DFT results

Crystal, Symmetry, Theory, Average interband contribution to Im(ε) in the 800–2500 nm range
Hf3CP2, P-3m1, DFT-r2SCAN, 27
Ga2InIr, Cmcm, DFT-r2SCAN, 31
MoBiS, C2/m, r2SCAN+rVV10, 12
Au8Ag2Si, Imm2, DFT-r2SCAN, 67
Al6PtDy2Si4, R-3m, DFT-r2SCAN, 18
Bi2Au2Ba, P21/m, r2SCAN+rVV10, 24
Zr3BN, Cmcm, DFT-r2SCAN, 32
Hf3As, C2/c, DFT-r2SCAN, 38
GaNiTi2, P4/mmm, DFT-r2SCAN, 33
HfGa2Al, I4/mmm, DFT-r2SCAN, 15
La4SbP2O, Cmcm, r2SCAN+rVV10, 5.1
Al3PtMg3Ge2, P-62m, DFT-r2SCAN, 14
Ca2Zn2Sn3, Cmcm, DFT-r2SCAN, 27
Tb2Ir3Ge5, Ibam, DFT-r2SCAN, 27
Cu2RhSc, I4/mmm, DFT-r2SCAN, 23
Sc4GeAs2Se, P2/m, DFT-r2SCAN, 16
Co2TaZr, Amm2, DFT-r2SCAN, 40
TiMnNi2Ir2Al2, P-4m2, DFT-r2SCAN, 19
Mn3C, Cmcm, DFT-r2SCAN, 29
AuY6P2Se3, C2/m, DFT-r2SCAN, 23
Sc6Sb5Se, C2/m, DFT-r2SCAN, 9.7
Zn3Ir4Zr2, C2/m, DFT-r2SCAN, 45
ZnRu2Ca2, Immm, DFT-r2SCAN, 17
BaIr2GaAs, I4mm, DFT-r2SCAN, 17
Ba2CaAu3Bi4, P-4m2, r2SCAN+rVV10, 15
Cu2BaAs2, P4/nmm, DFT-r2SCAN, 17
ZnSrGe3, I4mm, DFT-r2SCAN, 21
Pt2La2Te, I4/mmm, r2SCAN+rVV10, 14
Sn2PdMgBa, P4/nmm, DFT-r2SCAN, 27
Ir2MgPa2, P4/mbm, DFT-r2SCAN, 48
Co2Fe, P-3m1, DFT-r2SCAN, 13
NbSe5, Cmcm, r2SCAN+rVV10, 20